First-principles data

## VNi3Rh in Cm
r²SCAN + SOC results
spin magnetization μ₀M: 0.33 T

## Co4AlGe3 in R3
r²SCAN + SOC results
spin magnetization μ₀M: 0.36 T

## Rh2NiSb in P4/mmm
r²SCAN + SOC results
spin magnetization μ₀M: 0.18 T

## VMnFe4Si2 in R-3m
r²SCAN + SOC results
spin magnetization μ₀M: 0.54 T

## TiVCrFe in P4mm
r²SCAN + SOC results
spin magnetization μ₀M: 0.27 T

## Co3Si in Pm-3m
r²SCAN + SOC results
spin magnetization μ₀M: 1.17 T

## AlVF6 in R-3
r²SCAN + SOC results
spin magnetization μ₀M: 0.25 T

## Y2VCo16 in R3m
r²SCAN + SOC results
spin magnetization μ₀M: 1.18 T

## Fe4Ni5Pd2 in C2/m
r²SCAN + SOC results
spin magnetization μ₀M: 1.43 T

## Fe2NiAu in P4mm
r²SCAN + SOC results
spin magnetization μ₀M: 1.46 T

## TaNbCrMn in P4mm
r²SCAN + SOC results
spin magnetization μ₀M: 0.14 T

## MgHfFe4 in F-43m
r²SCAN + SOC results
spin magnetization μ₀M: 1.11 T

## Hf2MnNi9 in P4/mmm
r²SCAN + SOC results
spin magnetization μ₀M: 0.45 T

## Zr8FeRh3 in C222
r²SCAN + SOC results
spin magnetization μ₀M: 0.11 T

## CaLa2Ni9 in R3m
r²SCAN + SOC results
spin magnetization μ₀M: 0.12 T

## NiPd4Au in Pmmm
r²SCAN + SOC results
spin magnetization μ₀M: 0.26 T

## Fe in P63/mmc
r²SCAN + SOC results
spin magnetization μ₀M: 2.72 T
experiment: Fe (Im-3m): saturation magnetisation = 2.15 T (purified)

## L21 Rh2MnSb
r²SCAN + SOC results
spin magnetization μ₀M: 1.05 T

## V3MoRh2 in Cmmm
r²SCAN + SOC results
spin magnetization μ₀M: 0.41 T

## Ti2NbCo3 in Imma
r²SCAN + SOC results
spin magnetization μ₀M: 0.53 T